{"compound": "Ra9Sn4O18", "space_group": "P4/m", "method": "r2SCAN meta-GGA", "volume of the conventional unit cell (Z = 2) [Å³]": 1086}
{"compound": "Ru-Fe compound RuFe", "space_group": "Pm-3m", "method": "GGA-PBEsol", "conventional cell volume [Å³]": 24.66, "number of formula units Z": 1}
{"compound": "Pd-Ag-Zn compound Pd3AgZn4", "space_group": "Pmmm", "method": "r2SCAN meta-GGA", "volume of the unit cell [Å³]": 114.4, "number of atoms in the cell": 8}
{"compound": "MgZnO2", "space_group": "P-4m2", "method": "rigid-ion Morse (force field)", "conventional cell volume [Å³]": 95.08, "number of formula units Z": 2}
{"compound": "Hf3Se4", "space_group": "C2/m", "method": "r2SCAN meta-GGA", "volume of the conventional unit cell [Å³]": 307.2, "number of atoms in the cell": 14}
{"compound": "orthorhombic AgCNS", "method": "MACE-MPA-0 (machine-learned potential)", "conventional cell volume (16 atoms) [Å³]": 347.8, "volume per atom [Å³]": 21.74}
{"compound": "Bi-Au-Ni-Sn compound BiAuNiSn", "space_group": "P3m1", "method": "r2SCAN meta-GGA", "unit cell volume [Å³]": 84.25, "number of atoms in the cell": 4}
{"compound": "PbMg2Se2Te", "space_group": "Cmc21", "method": "r2SCAN meta-GGA", "unit cell volume (Z = 4) [Å³]": 761.5}
{"compound": "Pb8Bi9Te9 (lead bismuth telluride)", "space_group": "C2/m", "method": "rev-vdW-DF2", "cell volume [Å³]": 1808, "number of atoms in the cell": 52}
{"compound": "Cu4Al", "space_group": "P213", "method": "EAM (force field)", "unit cell volume (Z = 4) [Å³]": 253.6}
{"compound": "CaAl2Ge2 (calcium aluminum germanide)", "space_group": "P-3m1", "method": "r2SCAN+rVV10", "unit cell volume [Å³]": 106.6, "number of atoms in the cell": 5}
{"compound": "Pd3In", "space_group": "Pm-3m", "method": "HSE06 hybrid DFT", "unit cell volume (Z = 1) [Å³]": 64.18}
{"compound": "3R delafossite CuYO2", "method": "r2SCAN meta-GGA", "unit cell volume (hexagonal axes) [Å³]": 183.7, "number of atoms in the cell": 12}
{"compound": "Ba-Au-Ga compound Ba2Au3Ga", "space_group": "Pmm2", "method": "HSE06 hybrid DFT", "volume of the conventional unit cell (6 atoms) [Å³]": 171.5}
{"compound": "Ta2SbAsO10", "space_group": "P-4", "method": "GGA-PBEsol", "unit-cell volume [Å³]": 179.8, "number of formula units Z": 1, "volume per atom [Å³]": 12.84}
{"compound": "Rb4NpI7 (rubidium neptunium iodide)", "space_group": "C2/m", "method": "r2SCAN+U", "unit cell volume (Z = 2) [Å³]": 1358}
{"compound": "ordered Rb0.6Na0.4I", "space_group": "Immm", "method": "r2SCAN+D3(BJ)-ATM", "volume of the conventional unit cell (20 atoms) [Å³]": 813.5}
{"compound": "Fe-Pd compound Fe7Pd", "space_group": "Im-3m", "method": "r2SCAN meta-GGA", "volume of the unit cell [Å³]": 196.8, "number of formula units Z": 2}
{"compound": "CaBeH4", "space_group": "I41/a", "method": "PBE0", "unit cell volume (24 atoms) [Å³]": 224.6}
{"compound": "Ir-Ru compound IrRu7", "space_group": "Fm-3m", "method": "GGA-PBEsol", "conventional cell volume [Å³]": 429.9, "number of formula units Z": 4}
{"compound": "YNi4Ge", "space_group": "Cmmm", "method": "r2SCAN meta-GGA", "unit cell volume (12 atoms) [Å³]": 164.6}
{"compound": "dibismuth triselenide", "space_group": "P-3m1", "method": "r2SCAN+D3(BJ)", "unit cell volume [Å³]": 147.7, "number of atoms in the cell": 5, "volume per atom [Å³]": 29.54}
{"compound": "Bi2WO6", "space_group": "Pca21", "method": "revPBE", "unit cell volume (36 atoms) [Å³]": 551.5}
{"compound": "fluorite-type palladium dihydride", "method": "r2SCAN meta-GGA", "cell volume [Å³]": 88.10, "number of formula units Z": 4}
{"compound": "Na2K2PoSe", "space_group": "P4/nmm", "method": "HSE06 hybrid DFT", "unit cell volume (12 atoms) [Å³]": 400.0}
{"compound": "PaOs3B", "space_group": "Pm-3m", "method": "r2SCAN+rVV10", "unit cell volume (5 atoms) [Å³]": 73.90}
{"compound": "PtS2", "space_group": "P21/c", "method": "r2SCAN+rVV10", "unit cell volume [Å³]": 116.9, "number of formula units Z": 2, "volume per atom [Å³]": 19.48}
{"compound": "Sr2Al3GaSe8 (strontium aluminum gallium selenide)", "space_group": "Pm", "method": "N12", "unit cell volume (14 atoms) [Å³]": 368.3, "volume per atom [Å³]": 26.30}
{"compound": "ScBN2", "space_group": "C2/m", "method": "GGA-PBEsol", "volume of the unit cell (Z = 4) [Å³]": 144.7}
{"compound": "Li2AlV3S8 (lithium aluminum vanadium sulfide)", "space_group": "C2/m", "method": "r2SCAN meta-GGA", "unit-cell volume [Å³]": 490.6, "number of atoms in the cell": 28}
{"compound": "Bi3O3S", "space_group": "R-3", "method": "r2SCAN meta-GGA", "unit-cell volume (hexagonal axes, 42 atoms) [Å³]": 847.6}
{"compound": "MoTaGeSi3", "space_group": "Amm2", "method": "GGA-PBEsol", "unit cell volume [Å³]": 170.7, "number of atoms in the cell": 12}